Fe2Ni2Pd3 (C2/m) was studied in r2SCAN, where its enthalpy of formation equals -0.1 eV atom⁻¹. Within r2SCAN, BaGaAsO (No. 186) is found to have a bulk modulus K of 59 GPa. Fe₅CoRh₂ (No. 139) was studied in r2SCAN, where its volume-normalized absorption cross section of a small nanosphere in water (400–700 nm) equals 11 μm²/μm³ and its volume-normalized absorption cross section of a small nanosphere in water (700–1350 nm) equals 4.9 μm²/μm³. A neutral silicon-site vacancy (V(Si)) in Hf₂Si (No. 140) (Si-rich) was studied in r2SCAN, where its defect formation energy without geometry optimisation equals 3.81 eV. Within r²SCAN+U, spinel Li₂NiMn₃O₈ is found to have an average Bader volume per Li atom of 3.1 Å^3, an average Bader volume per Ni atom of 8.9 Å^3, an average Bader volume per Mn atom of 6.6 Å^3 and an average Bader volume per O atom of 12.7 Å^3. PdO2 (Pnnm) was studied in r2SCAN, where its D_calc equals 7.33 g/cc, its E_compound − E_competing phases equals -19 meV/atom and its cohesive energy E_c equals 3.71 eV atom⁻¹. In experiments on PdO2 (rutile, P42/mnm), the density is 7.44 g/cm³ (powder, pycnometric). Within HSE06, C12H8CdI2N4O (P21) is found to have a calculated band gap of 2.9 eV. Cs₃BaNi₂F₉ (No. 164) was studied in r²SCAN+U, where its VB1–VB2 splitting in the spin channel of the VBM equals 0.00 eV.